Calculated properties

crystal & space group & method & result \\
\hline
triclinic (S2OF2)(CF4) & P1 & r²SCAN+D3 & ρ 2.22 g cm⁻³ \\
rhombohedral LuIrH6 & R-3m & GGA-PBE & computed E_gap 1.78 eV \\